Calculated properties

Calculations on a tetragonal MnPt(001)/tetragonal BaCu2O2(001) junction with r²SCAN+rVV10 yield a shortest distance across the interface of 2.61 Å and an interface dipole of 1.73 eV.
With r²SCAN+rVV10, we obtain for a tetragonal MoO2(100)/rhombohedral CaGa2As2(10-14) junction a shortest distance across the interface of 1.97 Å and an interface dipole of 2.36 eV.
With r²SCAN+rVV10, we obtain for an orthorhombic PtSi(100)/cubic GaP(110) junction a shortest distance across the interface of 2.21 Å and an interface dipole of 0.31 eV.
Calculations on a cubic MgAu(111)/hexagonal BN(0001) junction with r²SCAN+rVV10 yield a shortest distance across the interface of 3.14 Å and an interface dipole of 0.72 eV.
With r²SCAN+rVV10, we obtain for an orthorhombic Pd3B(010)/orthorhombic TaVO5(100) junction a shortest distance across the interface of 2.18 Å and an interface dipole of -1.61 eV.
With r²SCAN+rVV10, we obtain for a tetragonal Pd4Se(100)/tetragonal MgAs4(101) junction a shortest distance across the interface of 2.37 Å and an interface dipole of 0.70 eV.
With r²SCAN+rVV10, we obtain for a tetragonal Ta2Se(001)/hexagonal GaN(11-20) junction a shortest distance across the interface of 2.98 Å and an interface dipole of -0.448 eV.
Calculations on a tetragonal CdSnP2(100)/tetragonal ZnSnAs2(100) junction, fit 2 with r²SCAN+rVV10 yield a minimum film–substrate interatomic distance of 2.39 Å.
Calculations on a cubic Pt(111)/orthorhombic SrSi6N8(100) junction with r²SCAN+rVV10 yield a shortest distance across the interface of 2.04 Å and an interface dipole of 0.344 eV.
Calculations on a monoclinic TiO(20-1)/tetragonal Cu2ZnGeS4(110) junction with r²SCAN+rVV10 yield a shortest distance across the interface of 2.23 Å and an interface dipole of -2.17 eV.
Calculations on a tetragonal IrO2(110)/orthorhombic SrN6(011) junction with r²SCAN+rVV10 yield a shortest distance across the interface of 2.05 Å and an interface dipole of 0.56 eV.
With r²SCAN+rVV10, we obtain for a cubic Au(100)/tetragonal LaOCl(001) junction a shortest distance across the interface of 2.84 Å and an interface dipole of 0.615 eV.
With r²SCAN+rVV10, we obtain for a tetragonal GeO2(100)/SiC(100) (F-43m) junction, fit 2 a shortest distance across the interface of 1.63 Å and an interface dipole of -0.932 eV.
With r²SCAN+rVV10, we obtain for P6322 Ni3N(0001) on F-43m CdS(111)A a shortest distance across the interface of 2.11 Å and an interface dipole of -0.48 eV.
With r²SCAN+rVV10, we obtain for R-3m Ti8C5(01-15) on P63mc AlN(10-10) a shortest distance across the interface of 1.95 Å.
Calculations on a trigonal Sb2Te(0001)/orthorhombic AlGaN2(100) [wurtzite (11-20)] junction with r²SCAN+rVV10 yield a shortest distance across the interface of 2.37 Å and an interface dipole of -0.179 eV.
With r²SCAN+rVV10, we obtain for P63/mmc PtSb(10-10) on Pbca PdS2(001) a shortest distance across the interface of 3.14 Å and an interface dipole of -0.16 eV.
Calculations on Pm-3n W(110) on Pm-3m PbTiO3(110) with r²SCAN+rVV10 yield a shortest distance across the interface of 1.90 Å and an interface dipole of 1.40 eV.
With r²SCAN+rVV10, we obtain for a cubic Mo(110)/tetragonal Zn3P2(001) junction a shortest distance across the interface of 2.38 Å and an interface dipole of 1.51 eV.
Calculations on Ia-3 Sc2O3(110) on Fd-3m C(110) with r²SCAN+rVV10 yield a shortest distance across the interface of 1.44 Å.
With r²SCAN+rVV10, we obtain for an orthorhombic AuSn4(001)/monoclinic PbTi3O7(001) junction a shortest distance across the interface of 2.12 Å and an interface dipole of 1.10 eV.
Calculations on a hexagonal BaAgSb(10-10)/cubic Si(111) junction with r²SCAN+rVV10 yield a shortest distance across the interface of 2.53 Å.
With r²SCAN+rVV10, we obtain for a SiO2(001) (I-42d)/InSe(0001) (P-6m2) junction a shortest distance across the interface of 2.10 Å.
With r²SCAN+rVV10, we obtain for a TaN(11-20) (P-6m2)/orthorhombic CaNb2O4(010) junction a shortest distance across the interface of 2.65 Å and an interface dipole of 2.27 eV.